DFT results

Task: estimate the r²SCAN+rVV10 result for GdKTe4 (space group P4/nbm) (at 300 kelvin).
Answer: phonon thermal conductivity 1.5 W m-1 K-1, isotopically pure lattice thermal conductivity 1.5 W m-1 K-1, lattice thermal conductivity at a crystallite size of 100 nm 1.1 W m-1 K-1, thermal diffusivity of the lattice 1.2 mm²/s, isochoric volumetric heat capacity 1.20 MJ/(m³ K) and anharmonic phonon line width in % of frequency (heat-capacity-weighted average) 2.3

Q: What does r²SCAN+rVV10 give for GeSi2As3 (space group C2/m) (at 300 kelvin)?
A: The phonon thermal conductivity is 21 W m-1 K-1, the isotopically pure lattice thermal conductivity is 21 W m-1 K-1, the lattice thermal conductivity at a crystallite size of 100 nm is 8.7 W m-1 K-1, the thermal diffusivity of the lattice is 13 mm²/s, the isochoric volumetric heat capacity is 1.58 MJ/(m³ K) and the anharmonic phonon line width in % of frequency (heat-capacity-weighted average) is 0.39.

Task: estimate the r2SCAN meta-GGA result for Al9Ir2 (space group P21/c) (at 300 kelvin) (remark: metallic, and in good metals electrons carry most of the heat; the lattice part leaves out scattering by electrons, so may be too high).
Answer: a-axis phonon thermal conductivity κph 2.3 W m-1 K-1, κph ∥ b 2.0 W m-1 K-1 and lattice thermal conductivity along [001] 2.2 W m-1 K-1

Q: What does r2SCAN meta-GGA give for CaMg6ZnO8 (space group P4/mmm) (at 300 K)?
A: The a-axis phonon thermal conductivity κph is 12 W m-1 K-1, the κph ∥ b is 12 W m-1 K-1 and the lattice thermal conductivity along [001] is 12 W m-1 K-1.

Q: What does r2SCAN meta-GGA give for columbite-type magnesium metavanadate (at 300 kelvin)?
A: The a-axis phonon thermal conductivity κph is 4.4 W m-1 K-1, the κph ∥ b is 3.7 W m-1 K-1 and the lattice thermal conductivity along [001] is 7.1 W m-1 K-1.

Task: estimate the r2SCAN meta-GGA result for half-Heusler PdErSb (at 300 kelvin).
Answer: phonon thermal conductivity 7.5 W m-1 K-1, isotopically pure lattice thermal conductivity 7.7 W m-1 K-1, lattice thermal conductivity at a crystallite size of 100 nm 4.7 W m-1 K-1, thermal diffusivity of the lattice 4.3 mm²/s, isochoric volumetric heat capacity 1.74 MJ/(m³ K) and anharmonic phonon line width in % of frequency (heat-capacity-weighted average) 0.76

Q: What does r²SCAN+rVV10 give for VSnS3 (space group Pnma) (at 300 kelvin) (remark: metallic, and in good metals electrons carry most of the heat; the lattice part leaves out scattering by electrons, so may be too high)?
A: The phonon thermal conductivity is 1.1 W m-1 K-1, the isotopically pure lattice thermal conductivity is 1.1 W m-1 K-1, the lattice thermal conductivity at a crystallite size of 100 nm is 0.93 W m-1 K-1, the thermal diffusivity of the lattice is 0.60 mm²/s, the isochoric volumetric heat capacity is 1.89 MJ/(m³ K) and the anharmonic phonon line width in % of frequency (heat-capacity-weighted average) is 4.5.

Task: estimate the r2SCAN meta-GGA result for Na2BaAl4Si4O16 (space group Iba2) (at 300 K).
Answer: a-axis phonon thermal conductivity κph 2.6 W m-1 K-1, κph ∥ b 2.7 W m-1 K-1 and lattice thermal conductivity along [001] 2.9 W m-1 K-1

Task: estimate the r²SCAN+rVV10 result for TcO3F (pertechnetyl fluoride) (space group P21/c) (at 300 kelvin).
Answer: phonon thermal conductivity 1.6 W m-1 K-1, lattice thermal conductivity at a crystallite size of 100 nm 1.4 W m-1 K-1, thermal diffusivity of the lattice 0.69 mm²/s and isochoric volumetric heat capacity 2.32 MJ/(m³ K)

Task: estimate the r2SCAN meta-GGA result for parawollastonite (calcium metasilicate) (at 300 kelvin).
Answer: phonon thermal conductivity 4.5 W m-1 K-1, isotopically pure lattice thermal conductivity 4.6 W m-1 K-1, lattice thermal conductivity at a crystallite size of 100 nm 3.2 W m-1 K-1, thermal diffusivity of the lattice 2.1 mm²/s, isochoric volumetric heat capacity 2.13 MJ/(m³ K) and anharmonic phonon line width in % of frequency (heat-capacity-weighted average) 2.0
Measurements on CaSiO3 (wollastonite, P-1) find a thermal conductivity of 2.5 W/(m K).

Task: estimate the r²SCAN+rVV10 result for AlOCl (aluminium oxychloride) (space group Pmmn) (at 300 kelvin).
Answer: phonon thermal conductivity 21 W m-1 K-1, isotopically pure lattice thermal conductivity 21 W m-1 K-1, lattice thermal conductivity at a crystallite size of 100 nm 10 W m-1 K-1, thermal diffusivity of the lattice 9.7 mm²/s, isochoric volumetric heat capacity 2.12 MJ/(m³ K) and anharmonic phonon line width in % of frequency (heat-capacity-weighted average) 1.8

Task: estimate the r2SCAN meta-GGA result for Bi2MgPdO6 (space group P21/c) (at 300 K).
Answer: a-axis phonon thermal conductivity κph 4.1 W m-1 K-1, κph ∥ b 3.0 W m-1 K-1 and lattice thermal conductivity along [001] 3.7 W m-1 K-1

Task: estimate the r2SCAN meta-GGA result for IrInSe3 (space group C2/m) (at 300 kelvin).
Answer: a-axis phonon thermal conductivity κph 11 W m-1 K-1, κph ∥ b 9.2 W m-1 K-1 and lattice thermal conductivity along [001] 5.3 W m-1 K-1

Q: What does r2SCAN meta-GGA give for In2MgCa (space group Fm-3m) (at 300 kelvin) (remark: metallic, and in good metals electrons carry most of the heat; the lattice part leaves out scattering by electrons, so may be too high)?
A: The phonon thermal conductivity is 1.4 W m-1 K-1, the isotopically pure lattice thermal conductivity is 1.4 W m-1 K-1, the lattice thermal conductivity at a crystallite size of 100 nm is 1.2 W m-1 K-1, the thermal diffusivity of the lattice is 0.89 mm²/s, the isochoric volumetric heat capacity is 1.59 MJ/(m³ K) and the anharmonic phonon line width in % of frequency (heat-capacity-weighted average) is 3.7.

Task: estimate the r²SCAN+rVV10 result for NdNaSe2 (space group R-3m) (at 300 kelvin).
Answer: phonon thermal conductivity 3.5 W m-1 K-1, isotopically pure lattice thermal conductivity 3.6 W m-1 K-1, lattice thermal conductivity at a crystallite size of 100 nm 2.8 W m-1 K-1, thermal diffusivity of the lattice 2.4 mm²/s, isochoric volumetric heat capacity 1.49 MJ/(m³ K) and anharmonic phonon line width in % of frequency (heat-capacity-weighted average) 1.9

Q: What does r2SCAN meta-GGA give for Heusler CrRu2Ge (at 300 kelvin)?
A: The phonon thermal conductivity is 26 W m-1 K-1, the isotopically pure lattice thermal conductivity is 34 W m-1 K-1, the lattice thermal conductivity at a crystallite size of 100 nm is 19 W m-1 K-1, the thermal diffusivity of the lattice is 9.1 mm²/s, the isochoric volumetric heat capacity is 2.86 MJ/(m³ K) and the anharmonic phonon line width in % of frequency (heat-capacity-weighted average) is 0.29.

Q: What does r²SCAN+rVV10 give for BiI3 (bismuth iodide) (space group P-31m) (at 300 kelvin)?
A: The a-axis phonon thermal conductivity κph is 0.59 W m-1 K-1, the κph ∥ b is 0.59 W m-1 K-1 and the lattice thermal conductivity along [001] is 0.42 W m-1 K-1.

Task: estimate the r2SCAN meta-GGA result for Zn3HgO4 (space group Pmn21) (at 300 kelvin).
Answer: phonon thermal conductivity 4.6 W m-1 K-1, isotopically pure lattice thermal conductivity 4.7 W m-1 K-1, lattice thermal conductivity at a crystallite size of 100 nm 3.2 W m-1 K-1, thermal diffusivity of the lattice 1.8 mm²/s, isochoric volumetric heat capacity 2.63 MJ/(m³ K) and anharmonic phonon line width in % of frequency (heat-capacity-weighted average) 1.9

Q: What does r²SCAN+rVV10 give for SnCaSr2Se4 (space group P2/m) (at 300 kelvin)?
A: The phonon thermal conductivity is 2.4 W m-1 K-1, the isotopically pure lattice thermal conductivity is 2.4 W m-1 K-1, the lattice thermal conductivity at a crystallite size of 100 nm is 1.8 W m-1 K-1, the thermal diffusivity of the lattice is 1.7 mm²/s, the isochoric volumetric heat capacity is 1.41 MJ/(m³ K) and the anharmonic phonon line width in % of frequency (heat-capacity-weighted average) is 3.1.

Q: What does r2SCAN meta-GGA give for BaZnSe2O8 (space group R-3) (at 300 kelvin)?
A: The phonon thermal conductivity is 2.0 W m-1 K-1, the isotopically pure lattice thermal conductivity is 2.0 W m-1 K-1, the lattice thermal conductivity at a crystallite size of 100 nm is 1.7 W m-1 K-1, the thermal diffusivity of the lattice is 0.88 mm²/s, the isochoric volumetric heat capacity is 2.25 MJ/(m³ K) and the anharmonic phonon line width in % of frequency (heat-capacity-weighted average) is 3.3.

Q: What does r2SCAN meta-GGA give for Lu2CuS2O14Te2 (space group P-1) (at 300 kelvin)?
A: The phonon thermal conductivity is 2.0 W m-1 K-1, the isotopically pure lattice thermal conductivity is 2.0 W m-1 K-1, the lattice thermal conductivity at a crystallite size of 100 nm is 1.5 W m-1 K-1, the thermal diffusivity of the lattice is 0.96 mm²/s, the isochoric volumetric heat capacity is 2.09 MJ/(m³ K) and the anharmonic phonon line width in % of frequency (heat-capacity-weighted average) is 3.2.

Task: estimate the r2SCAN meta-GGA result for Al4BaO7 (space group Pnma) (at 600 kelvin).
Answer: phonon thermal conductivity 1.7 W m-1 K-1, isotopically pure lattice thermal conductivity 1.7 W m-1 K-1, lattice thermal conductivity at a crystallite size of 100 nm 1.7 W m-1 K-1, thermal diffusivity of the lattice 0.63 mm²/s, isochoric volumetric heat capacity 2.71 MJ/(m³ K) and anharmonic phonon line width in % of frequency (heat-capacity-weighted average) 6.5

Task: estimate the r2SCAN meta-GGA result for GeTa2O6 (space group Cc) (at 300 kelvin).
Answer: a-axis phonon thermal conductivity κph 4.1 W m-1 K-1, κph ∥ b 5.3 W m-1 K-1 and lattice thermal conductivity along [001] 6.9 W m-1 K-1

Task: estimate the r²SCAN+rVV10 result for LuOBr (lutetium oxybromide) (space group P4/nmm) (at 300 kelvin).
Answer: phonon thermal conductivity 5.4 W m-1 K-1, isotopically pure lattice thermal conductivity 5.4 W m-1 K-1, lattice thermal conductivity at a crystallite size of 100 nm 4.4 W m-1 K-1, thermal diffusivity of the lattice 2.9 mm²/s, isochoric volumetric heat capacity 1.84 MJ/(m³ K) and anharmonic phonon line width in % of frequency (heat-capacity-weighted average) 1.9